DFT results

With PBEsol+DMFT, we obtain for FeCo4Sn (C2/m) an electronic specific-heat coefficient γ of 85.32 mJ/(mol K²).
With PET-OMAD-S (machine-learned potential), we obtain for BaMg2SbBi (P3m1) a lowest zone-centre optic mode frequency (negative when imaginary) of 59.10 1/cm, an average linear thermal expansion coefficient at room temperature of 14.52 ppm/K, a linear thermal expansion coefficient perpendicular to the c axis at room temperature of 9.067 ppm/K, a c-axis coefficient of thermal expansion (CTE) at room temperature of 25.42 ppm/K, a mean Gruneisen parameter ⟨γ⟩ (300 K) of 1.255 and an isobaric heat capacity C$_p$ at room temperature of 122.00 J/(mol K).
With r²SCAN, we obtain for monoclinic SrZrGe$_2$O$_7$ (C2) a heat capacity at 50 K and constant volume of 35 J/(mol K), a heat capacity at 100 K and constant volume of 91 J/(mol K), a heat capacity at 200 K and constant volume of 165 J/(mol K), a heat capacity at 298 K and constant volume of 205 J/(mol K), a heat capacity at 600 K and constant volume of 251 J/(mol K) and a heat capacity at 1000 K and constant volume of 265 J/(mol K).
Calculations on SrAl2 (P4/nmm) with r²SCAN yield a hull distance of 17 meV per atom, a cohesive energy per atom of 3.28 eV/atom, a N(E$_F$) of 0.19 per eV per atom, a Sommerfeld parameter γ from the bare DOS at E$_F$ of 1.32 mJ/(mol K²) and a calculated density of 2.98 g/cc. Measurements on SrAl2 (orthorhombic, Imma) find a density of 3.12 g/cm³.
Calculations on Co2NiGa8 (Cmmm) with r²SCAN yield a hull distance of 67 meV per atom, a cohesive energy per atom of 3.52 eV/atom, a N(E$_F$) of 0.48 per eV per atom, a Sommerfeld parameter γ from the bare DOS at E$_F$ of 12.5 mJ/(mol K²) and a calculated density of 7.10 g/cc.
With r²SCAN, we obtain for kieserite-type MgSeO$_4$·H$_2$O a heat capacity at 50 K and constant volume of 19.8 J/(mol K), a heat capacity at 100 K and constant volume of 54.9 J/(mol K), a heat capacity at 200 K and constant volume of 105.3 J/(mol K), a heat capacity at 298 K and constant volume of 135.9 J/(mol K), a heat capacity at 600 K and constant volume of 179.1 J/(mol K) and a heat capacity at 1000 K and constant volume of 198.9 J/(mol K).
Calculations on tetragonal SrY$_2$Mg (P4mm) with r²SCAN yield a hull distance of 99 meV per atom, a cohesive energy per atom of 2.89 eV/atom, a N(E$_F$) of 0.94 per eV per atom, a Sommerfeld parameter γ from the bare DOS at E$_F$ of 8.88 mJ/(mol K²) and a calculated density of 3.42 g/cc.
With r²SCAN, we obtain for hexagonal Y$_7$Ni$_5$In$_6$Ge$_3$ (P$\bar{6}$) a hull distance of 0.0 meV per atom, a cohesive energy per atom of 4.43 eV/atom, a N(E$_F$) of 0.36 per eV per atom, a Sommerfeld parameter γ from the bare DOS at E$_F$ of 17.6 mJ/(mol K²) and a calculated density of 6.98 g/cc.
Calculations on tetragonal ZrTaAg (P4/nmm) with r²SCAN yield a hull distance of 39 meV per atom, a cohesive energy per atom of 5.55 eV/atom, a N(E$_F$) of 0.86 per eV per atom, a Sommerfeld parameter γ from the bare DOS at E$_F$ of 6.06 mJ/(mol K²), a calculated density of 10.96 g/cc and a formation energy E$_f$ calculated with spin–orbit coupling (SOC) of -0.046 eV/atom.
Calculations on La2ZnNiO6 (R-3) with r2SCAN+U, harmonic, at constant volume yield a harmonic lattice specific heat at T = 298 K at the r²SCAN+U level of 200 J/(mol K).
Calculations on ZrWCoSi2 (I-4m2) with PBEsol+DMFT yield an electronic specific-heat coefficient γ of 23.740 mJ/(mol K²).
With r²SCAN, we obtain for Hf2Ti4Al3C3 (C2/c) a hull distance of 0.0 meV per atom, a cohesive energy per atom of 6.23 eV/atom, a N(E$_F$) of 0.35 per eV per atom, a Sommerfeld parameter γ from the bare DOS at E$_F$ of 9.8 mJ/(mol K²), a calculated density of 6.35 g/cc and a formation energy E$_f$ calculated with spin–orbit coupling (SOC) of -0.803 eV/atom.